Computed values

* CNbV (I-42d, #122): PET-MAD-S 1.6 (machine-learned potential) cell volume V 304.4 Å³, number of formula units Z 8
* C6H12Cl2HgN4O3 (P-1, #2): rVV10 cell volume V 589.2 Å³, number of atoms in the cell 56
* O4SnTc (I4_1md, #109): r2SCAN meta-GGA cell volume V 278.6 Å³, number of atoms in the cell 24, volume per atom 11.61 Å³
* HfVGe (P4/nmm): r2SCAN meta-GGA cell volume V (Z = 2) 98.39 Å³